According to r2SCAN, La3CuGe (C2/m) has a total magnetic moment of 1.2 μB/formula unit.